formula & symmetry & functional & remark & result \\
\hline
As$_4$LaPa$_3$ & Pm$\bar{3}$m & r²SCAN & - & cell volume 201.8 Å³; number of atoms in the cell 8 \\
Ni$_2$Sc & Fd$\bar{3}$m & GGA-PBEsol & - & cell volume 316.1 Å³; number of formula units Z 8 \\
LuSbI6 & C2, monoclinic & MACE-MPA-0+D3(BJ) (machine-learned potential) & - & cell volume 648.9 Å³; number of formula units Z 2 \\
AuO$_4$Ta & Cmmm & r²SCAN & - & cell volume V 168.1 Å³; number of atoms in the cell 12 \\
Hf$_3$PtSe$_8$ & P1 & SevenNet-l3i5+D3(BJ) (machine-learned potential) & - & unit cell volume (24 atoms) 554.7 Å³ \\
CuAlSTe & P1 & GGA-PBEsol & doubtful: it relaxed to a cell whose proportions differ from the given one's by over 8% & unit cell volume (16 atoms) 356.5 Å³ \\
CuHfInPd & F$\bar{4}$3m & GGA-PBEsol & - & unit-cell volume (16 atoms) 264.0 Å³ \\
Li2CuP & F-43m & HSE & - & conventional cell volume (Z = 4) 192.2 Å³ \\
Si$_4$TaTi & F222 & PET-OMat-S (machine-learned potential) & - & cell volume (24 atoms) 346.7 Å³; volume per atom 14.45 Å³ \\
ClH$_2$Sm & R$\bar{3}$m & r²SCAN & - & cell volume V (hexagonal axes, 12 atoms) 172.6 Å³ \\
Cl$_4$CuFe & Cmmm & PET-OMat-S (machine-learned potential) & - & unit-cell volume 268.0 Å³; number of atoms in the cell 12 \\
MgNb$_2$O$_4$ & C2/m & r²SCAN & - & cell volume V 158.8 Å³; number of formula units Z 2 \\